{"formula": "Tc2Th", "sg": "P63/mmc, #194", "xc": "r2SCAN meta-GGA", "unit cell volume (12 atoms) [Å³]": 231.7}
{"formula": "Hg3Pt2Sr", "sg": "P6/mmm, #191", "xc": "MACE-MPA-0 (machine-learned potential)", "unit cell volume (Z = 1) [Å³]": 140.9}
{"formula": "Sn2HgCdCu4Te8", "sg": "Amm2, #38", "xc": "PET-OMAD-S (machine-learned potential)", "unit cell volume (32 atoms) [Å³]": 947.9}
{"formula": "In4Ni3", "sg": "C2/m, #12", "xc": "DFT (PBEsol)", "unit cell volume (Z = 2) [Å³]": 245.6, "volume per atom [Å³]": 17.54}